Calculations on Al₀.₅₁Si₀.₂Y₀.₁₅La₀.₁₄O₁.₆ glass with r2SCAN+rVV10 (remark: a learned potential made the glass; this method failed its lab check; its conductivities tend to be low) yield a k_AF (T = 600 K) of 1.08 W/m·K. Calculations on Na2CdS2 (space group P3m1) with r2SCAN yield a direction-averaged lattice contribution to the thermal conductivity at 300 K of 1.601 W/m·K, a phonon thermal conductivity κ_ph in the plane normal to c at 300 K of 1.847 W/m·K, a κ_L along the c axis at 300 K of 1.109 W/m·K and a direction-averaged lattice contribution to the thermal conductivity at 300 K with every element isotopically pure of 1.609 W/m·K. Calculations on InGaO₃(101̄2) [P6₃/mmc]/BP(110) [F4̄3m] with r2SCAN+rVV10 with HSE06 band edges yield a valence band discontinuity ΔE_v (positive if higher in InGaO₃) of -3.24 eV and a conduction band discontinuity ΔE_c (positive if higher in InGaO₃) of -1.89 eV. Calculations on TiW(111) [Fd3̄m] [bcc (111)] on a WSi₂(110) [I4/mmm] substrate, lattice match 2 with r2SCAN+rVV10 yield a work of separation (WoS) of 4.72 J/m², a shortest interatomic distance across the interface of 2.37 angstrom and a contact potential difference Φ(TiW) − Φ(WSi₂) of -0.999 eV. Calculations on tetragonal Hf₂PdSi₂ (space group P4/mbm) with r2SCAN yield a Hf 5d orbital occupancy per atom of 3.2, a normalized first moment of the occupied Hf 5d projected density of states about E_F of -2.96 eV, a Pd 4d orbital occupancy per atom of 9.2, a normalized first moment of the occupied Pd 4d projected density of states about E_F of -4.25 eV, a Si 3p orbital occupancy per atom of 2.9 and a normalized first moment of the occupied Si 3p projected density of states about E_F of -4.24 eV. With r2SCAN+rVV10, we obtain for cubic Er₄Sb₃ (space group I4̄3d) (remark: metallic, and in good metals electrons carry most of the heat) a Wiedemann–Franz estimate of the electron thermal conductivity in r2SCAN at 300 K of 6.1 W/m·K, a bulk modulus divided by modulus of rigidity of 2.18, a longitudinal sound velocity v_L of 3.66 km s⁻¹, a shear-wave speed c_s of 1.95 km s⁻¹, a v_m of 2.18 km s⁻¹, a Debye temperature T_D of 218 K and a glass limit of κ_lat of 0.48 W/m·K. Calculations on the (20-21) surface of YCdPb (space group P-62m) with r2SCAN yield a surface formation energy of 0.60 J/m². With r2SCAN+rVV10, we obtain for monoclinic C₁₃H₁₄N₃O₄P (space group C2) an effective electron mass in the c direction of 3.6 m0. Calculations on monoclinic RuZn₃Cd₃ (space group C2/m) with optB88-vdW (remark: doubtful: it includes the strain energy of another functional's geometry) yield an energy of mixing ΔE_mix (reference states: RuZn₆ and RuCd₆, both in space group Fm3̄m) of 64.84 meV per atom. With r2SCAN, we obtain for monoclinic Y₄PtAsSe₂ (space group P2/m) a C11 of 115 GPa, a C12 of 44.9 GPa, a C13 of 60.9 GPa, a C22 of 135 GPa, a C23 of 54.4 GPa and a C33 of 112 GPa. With r2SCAN+rVV10, we obtain for AuAsO4 (space group Cc) an E_f of -0.73 eV atom⁻¹. With r2SCAN, we obtain for hexagonal Zr₁₀Zn₃Bi₃ (space group P6̄2m) a mean atoms-in-molecules (AIM) charge on Zr of 0.94 e, a mean atoms-in-molecules (AIM) charge on Zn of -1.48 e and a mean atoms-in-molecules (AIM) charge on Bi of -1.67 e.